crystal; space group; theory; magnetic moment per atom [μ_B/atom]
LiInSn5; I-4m2; r²SCAN; 0.00
Li5Cu2C12; P-3m1; GGA-PBE; 0.00
disilyl telluride; P-1; r2SCAN+rVV10; 0.00
Rb2NaLiTe2; Pccm; r2SCAN+rVV10; 0.00
Li5AuN2; P-3m1; r²SCAN; 0.00
FeB4; Pnnm; GGA-PBE; 0.00
RbBaSrPt; P3m1; r2SCAN+rVV10; 0.00
Th2N2ClF; P4/nmm; r²SCAN; 0.00
CsRbTe; F-43m; r2SCAN+rVV10; 0.00
MgBe2P2; P-3m1; HSEsol; 0.00
TlIrO3; P63/mmc; r2SCAN+rVV10; 0.00
Th3Cu4Sn4; Immm; GGA-PBEsol; 0.00
LiMgPdPt; F-43m; r²SCAN; 0.00
Mg3PtSiS7; P63; r2SCANh; 0.00
Cu2ZnSiTe4; Pc; r²SCAN; 0.00
CaW2O6; P4/mmm; r²SCAN; 0.00
magnesium cobalt hydride; I4mm; r²SCAN; 0.00
MgMn2Cl6; C2/m; r2SCAN+rVV10; 0.00
LuCuSb2; P4/nmm; r²SCAN; 0.00
BaCuF4; R-3; r²SCAN; 0.17
TiSi2S4Cl3; Pmma; r²SCAN; 0.00
VBr4F; Fmm2; r2SCAN+D4; 0.00
scandia; R-3c; r2SCAN+rVV10; 0.00
potassium hexafluorovanadate(V); R-3; r2SCAN+U; 0.00